{"formula": "strontium copper silicide (SrCu4Si)", "sg": "Cmmm", "xc": "r2SCAN", "magnetic moment [μB/formula unit]": 0.00}
{"formula": "cesium rubidium iron oxide (CsRb3Fe2O4)", "sg": "Amm2", "xc": "PBEsol", "remark": "another spin order may be lower", "magnetic moment [μB/formula unit]": 7.98}
{"formula": "Fe-Ni compound Fe7Ni", "sg": "R-3m", "xc": "r2SCAN", "remark": "another spin order may be lower", "magnetic moment [μB/formula unit]": 19.75}
{"formula": "vanadium phosphide (V2P5)", "sg": "Pnma", "xc": "r2SCAN", "magnetic moment [μB/formula unit]": 0.00}
{"formula": "Cu-Sn compound Cu2Sn", "sg": "P63/mmc", "xc": "r2SCAN", "magnetic moment [μB/formula unit]": 0.00}
{"formula": "Sc-Cu compound Sc2Cu17", "sg": "R-3m", "xc": "r2SCAN", "magnetic moment [μB/formula unit]": 0.00}
{"formula": "thallium silver cadmium selenide (TlAgCd2Se4)", "sg": "Pmn21", "xc": "r2SCAN+rVV10", "magnetic moment [μB/formula unit]": 0.00}
{"formula": "AlCr3MnSe8Zn", "sg": "R3m", "xc": "PBEsol", "remark": "another spin order may be lower", "magnetic moment [μB/formula unit]": 14.00}
{"formula": "lanthanum yttrium platinum boride (LaYPt8B2)", "sg": "P6/mmm", "xc": "r2SCAN", "magnetic moment [μB/formula unit]": 0.00}
{"formula": "tungsten vanadium oxide (WV3O8)", "sg": "Cmmm", "xc": "HSE03", "remark": "other calculations of this phase find no net moment", "magnetic moment [μB/formula unit]": 5.00}
{"formula": "calcium copper phosphide (CaCuP)", "sg": "P63/mmc", "xc": "r2SCAN", "magnetic moment [μB/formula unit]": 0.00}
{"formula": "Fe-Pt-Ga compound FePt2Ga", "sg": "I4/mmm", "xc": "r2SCAN", "magnetic moment [μB/formula unit]": 3.51}
{"formula": "In5Te", "sg": "Cm", "xc": "r2SCAN", "magnetic moment [μB/formula unit]": 0.00}
{"formula": "barium cobalt nitride (BaCoN)", "sg": "Pbcm", "xc": "r2SCAN", "magnetic moment [μB/formula unit]": 0.00}
{"formula": "magnesium palladium platinum telluride (Mg2PdPtTe2)", "sg": "P-4m2", "xc": "r2SCAN", "magnetic moment [μB/formula unit]": 0.00}
{"formula": "Ga3La2O10Pd10PtTh4", "sg": "Cmcm", "xc": "r2SCAN", "magnetic moment [μB/formula unit]": 0.00}